DFT results

crystal, space group, method, result
Ni₂CrSnO₆, R3, r²SCAN+U, energy above the convex hull 71 meV/atom; total density of states (TDOS) at EF 0.35 per eV per atom; band value of the electronic specific heat coefficient 8.2 mJ/(mol K²); theoretical density 6.23 g/cm^3; formation energy per atom including spin-orbit coupling -1.636 eV atom⁻¹
La6Co2Zn, Immm, DFT (r2SCAN), energy above the convex hull 38 meV/atom; atomisation energy per atom 3.92 eV atom⁻¹; total density of states (TDOS) at EF 0.86 per eV per atom; band value of the electronic specific heat coefficient 18.18 mJ/(mol K²); theoretical density 6.65 g/cm^3
AcN₂, C2/c, DFT (r2SCAN), energy above the convex hull 0.0 meV/atom; atomisation energy per atom 5.30 eV atom⁻¹; total density of states (TDOS) at EF 0.55 per eV per atom; band value of the electronic specific heat coefficient 3.87 mJ/(mol K²); theoretical density 8.76 g/cm^3; formation energy per atom including spin-orbit coupling -0.927 eV atom⁻¹
CsIr(PO₄)₂, R3̄, DFT (r2SCAN), energy above the convex hull 22 meV/atom; atomisation energy per atom 5.00 eV atom⁻¹; total density of states (TDOS) at EF 0.19 per eV per atom; band value of the electronic specific heat coefficient 5.4 mJ/(mol K²); theoretical density 4.62 g/cm^3; formation energy per atom including spin-orbit coupling -1.909 eV atom⁻¹